{"compound": "Zr4TiZn", "space_group": "P4/mmm", "method": "PBEsol+DMFT", "γ [mJ/(mol K²)]": 19.548}
{"compound": "CoAg3Zn4", "space_group": "P4/mmm, tetragonal", "method": "PBEsol+DMFT", "γ [mJ/(mol K²)]": 7.416}
{"compound": "Sc5Ni2Au", "space_group": "I4/mcm", "method": "r2SCAN meta-GGA", "hull distance [meV/atom]": 24, "cohesive energy (E_coh) [eV per atom]": 4.60, "D(EF) [per eV per atom]": 0.91, "band value of the electronic specific heat coefficient [mJ/(mol K²)]": 17.20, "D_calc [g/cm^3]": 5.88, "SOC-corrected formation energy [eV per atom]": -0.502}
{"compound": "cubic AgIn5S8", "system": "element: Ag, at: L", "method": "r²SCAN, harmonic", "upper edge divided by lower edge of the lowest-frequency gap in the r2SCAN phonon spectrum (set to 1 without a gap)": 1.07, "zero-point energy EZP from r2SCAN phonons [meV/atom]": 34.5, "r²SCAN-calculated S_vib at 298 K [J/(mol K)]": 465, "lowest phonon wavenumber at q = L (r2SCAN meta-GGA, < 0 if imaginary) [1/cm]": 34, "average vibrational frequency of Ag (r2SCAN) [1/cm]": 82, "⟨F⟩_Ag (r²SCAN) [N/m]": 57}
{"compound": "YMn6Ga2Sn4", "space_group": "P6/mmm, hexagonal", "method": "r2SCAN meta-GGA", "hull distance [meV/atom]": 16, "cohesive energy (E_coh) [eV per atom]": 3.49, "D(EF) [per eV per atom]": 0.41, "band value of the electronic specific heat coefficient [mJ/(mol K²)]": 12.7, "D_calc [g/cm^3]": 7.11, "SOC-corrected formation energy [eV per atom]": -0.237}
{"compound": "HfZr3Nb8", "space_group": "R3m", "method": "r2SCAN meta-GGA", "hull distance [meV/atom]": 63, "cohesive energy (E_coh) [eV per atom]": 6.19, "D(EF) [per eV per atom]": 1.79, "band value of the electronic specific heat coefficient [mJ/(mol K²)]": 50.8, "D_calc [g/cm^3]": 8.24, "SOC-corrected formation energy [eV per atom]": 0.055}
{"compound": "Y2PtPd3", "space_group": "R-3m, rhombohedral", "method": "PBEsol+DMFT", "γ [mJ/(mol K²)]": 5.460}
{"compound": "V5Ge3", "space_group": "P63/mcm, hexagonal", "method": "PBEsol+DMFT", "γ [mJ/(mol K²)]": 28.936}
{"compound": "non-crystalline Te52Ge30Sb18", "method": "r²SCAN+rVV10", "remark": "a learned potential made the glass", "vibrational entropy (300 K) [k_B per atom]": 5.71, "zero-point energy per atom [meV/atom]": 19.3}
{"compound": "Cd2P3I", "space_group": "C2/c, monoclinic", "method": "r2SCAN meta-GGA", "CV at 50 K [J/(mol K)]": 55.8, "CV at 100 K [J/(mol K)]": 89.4, "CV at 200 K [J/(mol K)]": 122.4, "CV at 298 K [J/(mol K)]": 135.0, "CV at 600 K [J/(mol K)]": 145.8, "CV at 1000 K [J/(mol K)]": 148.2}
{"compound": "MgAg2Au2Ga", "space_group": "Pmc21", "method": "r2SCAN meta-GGA", "hull distance [meV/atom]": 55, "cohesive energy (E_coh) [eV per atom]": 3.09, "D(EF) [per eV per atom]": 0.27, "band value of the electronic specific heat coefficient [mJ/(mol K²)]": 3.90, "D_calc [g/cm^3]": 11.08, "SOC-corrected formation energy [eV per atom]": -0.243}
{"compound": "TiAgAl", "space_group": "P63/mmc, hexagonal", "method": "DFT (PBEsol)", "lowest Γ-point phonon frequency excluding acoustic modes (imaginary reported as negative) [1/cm]": 84.28, "isotropically averaged linear thermal expansion coefficient (TEC) at 300 K [ppm/K]": 12.05, "overall Grueneisen parameter (T = 300 K)": 1.792, "isobaric heat capacity at 300 K [J/(mol K)]": 72.54, "standard entropy at 298.15 K [J/(mol K)]": 96.33}
{"compound": "Nb5Si3B", "space_group": "P63/mcm", "method": "r2SCAN meta-GGA", "hull distance [meV/atom]": 0.0, "cohesive energy (E_coh) [eV per atom]": 6.57, "D(EF) [per eV per atom]": 0.46, "band value of the electronic specific heat coefficient [mJ/(mol K²)]": 9.81, "D_calc [g/cm^3]": 6.99}
{"compound": "CaPr2YZn2", "space_group": "P4/mmm", "system": "element: Ca", "method": "PBEsol, harmonic", "PBEsol first phonon gap edge ratio (upper/lower, 1 if gapless)": 1, "PBEsol zero-point energy [meV/atom]": 19.5, "vibrational entropy at 298 K (PBEsol) [J/(mol K)]": 265.8, "average Ca vibrational frequency (PBEsol) [1/cm]": 128, "PBEsol average force constant of calcium [N/m]": 41, "Ca RMS thermal displacement per Cartesian direction at 0 K from PBEsol [Å]": 0.0603}
{"compound": "MoZrV2Se8", "space_group": "P2/m", "system": "at 1 GPa", "method": "PBEsol+DMFT", "γ [mJ/(mol K²)]": 46.33}
{"compound": "HfTiN", "space_group": "I41md, tetragonal", "method": "r²SCAN, quasi-harmonic to first order, at constant pressure, with the electrons' part, if any", "heat capacity at constant pressure at 300 K (r2SCAN) [J/(mol K)]": 62.4}
{"compound": "ScNiSi2", "space_group": "Cmcm, orthorhombic", "method": "r2SCAN meta-GGA", "hull distance [meV/atom]": 0.0, "cohesive energy (E_coh) [eV per atom]": 5.28, "D(EF) [per eV per atom]": 0.36, "band value of the electronic specific heat coefficient [mJ/(mol K²)]": 3.40, "D_calc [g/cm^3]": 4.51}
{"compound": "HfMoSi3C5", "space_group": "P3m1, trigonal", "method": "PBEsol+DMFT", "γ [mJ/(mol K²)]": 6.76}
{"compound": "LaPtZn", "space_group": "P-6m2, hexagonal", "method": "r2SCAN meta-GGA", "hull distance [meV/atom]": 33, "cohesive energy (E_coh) [eV per atom]": 4.63, "D(EF) [per eV per atom]": 0.61, "band value of the electronic specific heat coefficient [mJ/(mol K²)]": 4.35, "D_calc [g/cm^3]": 9.85, "SOC-corrected formation energy [eV per atom]": -0.920}
{"compound": "Fe-substituted NiAl3 (2 of 8 Ni sites)", "method": "r2SCAN meta-GGA", "excess volume relative to the pure elements [%]": -2.33, "heat of formation [eV/atom]": -0.347, "decomposition energy (compound minus competing phases) [eV/atom]": 0.012}
{"compound": "VTaCSe2", "space_group": "P3m1", "method": "PBEsol+DMFT", "γ [mJ/(mol K²)]": 2.810}
{"compound": "Cd2RhO4", "space_group": "Pbam, orthorhombic", "method": "r2SCAN meta-GGA", "hull distance [meV/atom]": 32, "cohesive energy (E_coh) [eV per atom]": 3.80, "D(EF) [per eV per atom]": 0.47, "band value of the electronic specific heat coefficient [mJ/(mol K²)]": 7.70, "D_calc [g/cm^3]": 7.73}
{"compound": "HfCrP(0 0 1) surface", "space_group": "Pnma, orthorhombic", "system": "11.2 Å thick film", "method": "PBEsol+DMFT", "γ [mJ/(mol K²)]": 12.126}
{"compound": "HgNb2Te4", "space_group": "P3m1, trigonal", "method": "r²SCAN+rVV10", "hull distance [meV/atom]": 39, "cohesive energy (E_coh) [eV per atom]": 3.90, "D(EF) [per eV per atom]": 0.21, "band value of the electronic specific heat coefficient [mJ/(mol K²)]": 3.50, "D_calc [g/cm^3]": 7.30, "SOC-corrected formation energy [eV per atom]": -0.415}